First-principles data

tetragonal ZnMgY2 (#123)
functional: r²SCAN
remark: metallic, and in good metals electrons carry most of the heat
electronic thermal conductivity by Wiedemann Franz at 300 K: 10 W/(m K)
bulk over shear modulus: 1.86
longitudinal sound speed: 4.45 km/s
transverse sound speed: 2.49 km/s
mean sound speed: 2.77 km/s
Debye temperature: 282 K
minimum lattice thermal conductivity: 0.61 W/(m K)

monoclinic Ti14MgO25 (#15)
functional: r2SCAN+U
energy of formation: -3.23 eV/atom

monoclinic Mn5Ba2Ge4 (#12)
functional: r²SCAN
mean Bader basin volume (Ba): 29.0 Å³
mean Bader basin volume (Mn): 15.2 Å³
mean Bader basin volume (Ge): 28.7 Å³

triclinic GaPO3Se (#1)
functional: r²SCAN
remark: signs depend on the cell's orientation
piezoelectric strain coefficient (d11): -0.8 pC/N
piezoelectric strain coefficient (d12): -0.5 pC/N
piezoelectric strain coefficient (d13): -2.1 pC/N
piezoelectric strain coefficient (d14): 3.0 pC/N
piezoelectric strain coefficient (d15): 0.5 pC/N
piezoelectric strain coefficient (d16): 1.7 pC/N